Pd2CuAgAu4 intermetallic [P4/mmm]; r2SCAN; interband ε_2 averaged over 800–2500 nm: 13